Task: estimate the DFT-PBEsol result for O$_{6}$SnSr$_{2}$Zr (Fm-3m) (at the lattice parameters of Ba$_{2}$ZrSnO$_{6}$).
Answer: mean nearest-neighbour (NN) spacing 2.243 angstrom and ⟨d$_{NN}$⟩ (Sr site, 12-fold coordination) 2.935 angstrom

Q: What does DFT-PBEsol give for Heusler TiRu2Al (Fm-3m)?
A: The room-temperature resistivity is 22.1 μΩ-cm.